PBE run on HfNbSi in P3m1, on the lattice of HfMoSi finished: calculated VBM–CBM gap = 0.0 eV